{"compound": "monoclinic AlCu₃CaSi", "space_group": "P2/m, monoclinic", "method": "r2SCAN meta-GGA", "bulk modulus K [GPa]": 104}